{"formula": "monoclinic Ti₄Zn₂In₃", "sg": "C2/m", "xc": "r²SCAN", "closest Ti–Ti contact distance [Å]": 2.83, "Zn–In nearest-neighbor distance [Å]": 2.84, "closest In–In contact distance [Å]": 2.87}